black phosphorus (uniaxial [100] strain of -0.75%) was studied in HSE06+D3(BJ), where its lowest optical phonon at the zone centre (negative if imaginary) equals 77.83 cm⁻¹. YNiB₂ (Amm2) was studied in LAK (remark: doubtful: it includes the strain energy of another functional's geometry), where its formation energy equals -0.29 eV/atom. Within r2SCAN meta-GGA, Ti₃Ni₂Al₃ (P-62m) is found to have a width of hyperbolic range of 0.00 eV and a mean interband ε2 from 800 to 2500 nm of 46. Within r2SCAN meta-GGA, YAg2Al5 (Immm) is found to have a unscreened plasma energy of free electrons of 4.78 eV, a least unscreened plasma energy over polarisations of 3.98 eV, a lowest plasmon of 14.15 eV, a plasmonic quality −ε1/ε2 at 633 nm of 0.07, a sunlight absorbed by an opaque piece of 35 % and a daylight through a 10 nm film of 12 %. MnFe₃Co₁₀ (Pm) was studied in MACE-MPA-0 (machine-learned potential), where its energy of mixing from Mn2Co5 and Fe2Co5 in the R-3m structure equals 0.493 meV/atom. Within r2SCAN meta-GGA, Au migration by the interstitial mechanism in Si3N4 (P63/m) (β-phase, charge +1) is found to have a migration barrier (along [0 0 1]) of 0.21 eV. InGa₃Al₂As₆ (Pmm2) was studied in r2SCAN meta-GGA, where its volume equals 23.7 Å³/atom. Within r2SCAN meta-GGA, CaY₅Ru₄ (P4/mmm) is found to have a states at the Fermi level of 0.56 per eV per atom. Within r2SCAN meta-GGA, BaMg₄Ag₄ (I4/m) is found to have a plasma frequency of 4.86 eV, a rms Fermi velocity of 7.12 ×10⁵ m/s, a resistivity times mean free path of 16.3 ×10⁻¹⁶ Ω m², a lowest plasma frequency of 4.41 eV, a highest plasma frequency of 5.67 eV and a resistivity times mean free path along best axis of 13.0 ×10⁻¹⁶ Ω m². Within r2SCAN meta-GGA, Y2Mg3Zn2 (C2/m) is found to have a permittivity at 633 nm (ε1) of -8.2 and a permittivity at 633 nm (ε2) of 12. Within G0W0+BSE, PtS₂O₈ (C2/m) is found to have an energy of the lowest bright exciton of 4.274 eV and a refractive index at 589 nm with excitons of 1.844. ThSi2-type barium digermanide (I4₁/amd) was studied in r2SCAN meta-GGA, where its interband ε2 (0.5 eV) equals 34, its interband ε2 (0.75 eV) equals 28, its interband ε2 (1 eV) equals 31, its interband ε2 (1.25 eV) equals 24, its interband ε2 (1.5 eV) equals 21 and its interband ε2 (2 eV) equals 9.2. SrMn(BO₃)₂ (R-3) was studied in r2SCAN+U, where its elastic constant (C15) equals -22.3 GPa. Within r2SCAN meta-GGA, Li₂Cr₃PaN₆ (C2/m) is found to have a states at Fermi level with spin-orbit coupling of 0.22 per eV per atom. GaB₂P₃ (Cm) was studied in DFT-LDA, where its calculated widest gap near the Fermi level equals 0.274 eV and its calculated gap between filled and empty levels equals 0.274 eV. InAsSSe₂ (P3m1) was studied in r2SCAN+rVV10, where its formation energy equals -0.40 eV/atom. Within HSE06 hybrid DFT, Ti2VNi (P4/mmm) is found to have a lowest optical phonon at the zone centre (negative if imaginary) of 161.8 cm⁻¹. Within r2SCAN meta-GGA, Sr₈Mg₂Ga (C2/m) is found to have a shear modulus of 8.9 GPa, a Young's modulus of 22.5 GPa, a Poisson ratio of 0.27, a density of 2.83 g/cm³, a hydrostatic bulk modulus of 16.1 GPa and a universal anisotropy index of 0.84. Li₂TiCrS₄ (P2/m) was studied in MACE-MPA-0 (machine-learned potential), where its shear modulus (Hill average) equals 34.05 GPa, its Young's modulus (Hill average) equals 84.68 GPa, its Poisson's ratio (Hill average) equals 0.244, its longitudinal speed of sound in a polycrystal equals 5.699 km/s, its transverse speed of sound in a polycrystal equals 3.318 km/s and its elastic Debye temperature equals 432.7 K. Within HSE06 with spin–orbit coupling, the junction between Si and SiGe (37.5% Ge) on a (110) Si substrate is found to have an electron barrier from the first layer into the second of 0.0806 eV, a hole barrier from the first layer into the second of -0.408 eV, a calculated first layer's gap of 1.12 eV and a calculated second layer's gap of 0.795 eV. Within r2SCAN meta-GGA, Y6Ag2S (P21/c) is found to have an electrons per atom (filled shells, Y 4d) of 2.0, a band centre from the Fermi level (filled shells, Y 4d) of -1.45 eV, an electrons per atom (filled shells, Ag 4d) of 9.7, a band centre from the Fermi level (filled shells, Ag 4d) of -5.34 eV, an electrons per atom (filled shells, S 3p) of 4.6 and a band centre from the Fermi level (filled shells, S 3p) of -5.11 eV. CsAcMgTe₃ (P2₁/m) was studied in r2SCAN+rVV10, where its quadrupole coupling size (Mg) equals 3.58 MHz, its highest NQR line (Mg) equals 1.01 MHz, its field gradient Vzz (Ac) equals 10.5 ×10²¹ V/m² and its field gradient's asymmetry (Ac) equals 0.22. K₅HF₄ (R-3m) was studied in GGA-PBEsol, where its volume equals 19.2 Å³/atom. Hf₄FeCu₃ (Pmmm) was studied in r2SCAN meta-GGA, where its volume equals 16.5 Å³/atom.